Computed values

compound; method; remark; Schottky barrier Φn [eV]; Schottky barrier Φp [eV]
P63/mmc Ti(10-10) on Fm-3m NaBr(100); r2SCAN+rVV10 with HSE06 band edges; this method failed a lab check: a barrier's change between two metals on one substrate; 0.952; 4.39